{"compound": "(TiO₂)₀.₅₇₁(Ta₂O₅)₀.₁₄₉(Nb₂O₅)₀.₀₄₂(TeO₂)₀.₂₃₈ glass", "method": "r2SCAN+rVV10", "remark": "a learned potential made the glass", "vibrational entropy at room temperature [k_B per atom]": 2.35, "ZPVE [meV atom⁻¹]": 71.3}
{"compound": "non-crystalline Fe₄₄Co₃₆B₂₀ (at.%)", "method": "r2SCAN", "remark": "a learned potential made the glass", "vibrational entropy at room temperature [k_B per atom]": 3.03, "ZPVE [meV atom⁻¹]": 48.6}
{"compound": "Si₇₇B₅N₁₈ glass (at.%, density 2.387 g/cm³)", "method": "r2SCAN+rVV10", "remark": "a learned potential made the glass", "vibrational entropy at room temperature [k_B per atom]": 2.06, "ZPVE [meV atom⁻¹]": 75.4}
{"compound": "Al₀.₄₂Ba₀.₃₄B₀.₂₄O₁.₁₂₂N₀.₁₃₉ glass", "method": "r2SCAN+rVV10", "remark": "a learned potential made the glass", "vibrational entropy at room temperature [k_B per atom]": 2.36, "ZPVE [meV atom⁻¹]": 85.6}